DFT results

r²SCAN+U predicts that BaNi2(AsO4)2 in R-3, #148 has a constant-volume heat capacity at 50 K of 43 J/(mol K), a constant-volume heat capacity at 100 K of 108 J/(mol K), a constant-volume heat capacity at 200 K of 194 J/(mol K), a constant-volume heat capacity at 298 K of 242 J/(mol K), a constant-volume heat capacity at 600 K of 296 J/(mol K) and a constant-volume heat capacity at 1000 K of 313 J/(mol K). DFT (r2SCAN) gives K2NbF7 (dipotassium heptafluoroniobate) in P2_1/c, #14 a constant-volume heat capacity at 50 K of 60 J/(mol K), a constant-volume heat capacity at 100 K of 115 J/(mol K), a constant-volume heat capacity at 200 K of 180 J/(mol K), a constant-volume heat capacity at 298 K of 210 J/(mol K), a constant-volume heat capacity at 600 K of 238 J/(mol K) and a constant-volume heat capacity at 1000 K of 245 J/(mol K). DFT (r2SCAN) gives LaCu2O4 in C2/c, #15 a constant-volume heat capacity at 50 K of 21.0 J/(mol K), a constant-volume heat capacity at 100 K of 58.8 J/(mol K), a constant-volume heat capacity at 200 K of 112.0 J/(mol K), a constant-volume heat capacity at 298 K of 139.3 J/(mol K), a constant-volume heat capacity at 600 K of 163.8 J/(mol K) and a constant-volume heat capacity at 1000 K of 170.8 J/(mol K). r²SCAN+rVV10 predicts that Ho6MnTe2 in P-62m has a constant-volume heat capacity at 50 K of 120.6 J/(mol K), a constant-volume heat capacity at 100 K of 187.2 J/(mol K), a constant-volume heat capacity at 200 K of 214.2 J/(mol K), a constant-volume heat capacity at 298 K of 219.6 J/(mol K), a constant-volume heat capacity at 600 K of 223.2 J/(mol K) and a constant-volume heat capacity at 1000 K of 224.1 J/(mol K). DFT (r2SCAN) predicts that BaTiTeO6 in P312 has a constant-volume heat capacity at 50 K of 34.2 J/(mol K), a constant-volume heat capacity at 100 K of 72.0 J/(mol K), a constant-volume heat capacity at 200 K of 131.4 J/(mol K), a constant-volume heat capacity at 298 K of 167.4 J/(mol K), a constant-volume heat capacity at 600 K of 206.1 J/(mol K) and a constant-volume heat capacity at 1000 K of 217.8 J/(mol K). In experiments on HgSe (F-43m), the heat capacity is 50.4 J/(mol K) (300 K). r²SCAN+rVV10 gives cinnabar-type HgSe in P3221 a constant-volume heat capacity at 50 K of 28.4 J/(mol K), a constant-volume heat capacity at 100 K of 40.0 J/(mol K), a constant-volume heat capacity at 200 K of 46.8 J/(mol K), a constant-volume heat capacity at 298 K of 48.4 J/(mol K), a constant-volume heat capacity at 600 K of 49.6 J/(mol K) and a constant-volume heat capacity at 1000 K of 49.8 J/(mol K). Experimentally, Sc2O3 (Mn2O3 type, Ia-3) has a heat capacity of 94.2 J/(mol K) (298 K). DFT (r2SCAN) gives Gd2S3-type scandium(III) oxide (Sc2O3) in Pnma, #62 a constant-volume heat capacity at 50 K of 7.5 J/(mol K), a constant-volume heat capacity at 100 K of 30.5 J/(mol K), a constant-volume heat capacity at 200 K of 73.0 J/(mol K), a constant-volume heat capacity at 298 K of 95.0 J/(mol K), a constant-volume heat capacity at 600 K of 116.0 J/(mol K) and a constant-volume heat capacity at 1000 K of 121.5 J/(mol K). DFT (r2SCAN) gives titanite-type CaGe2O5 in C2/c, #15 a constant-volume heat capacity at 50 K of 15.2 J/(mol K), a constant-volume heat capacity at 100 K of 52.8 J/(mol K), a constant-volume heat capacity at 200 K of 112.0 J/(mol K), a constant-volume heat capacity at 298 K of 144.8 J/(mol K), a constant-volume heat capacity at 600 K of 181.6 J/(mol K) and a constant-volume heat capacity at 1000 K of 192.8 J/(mol K).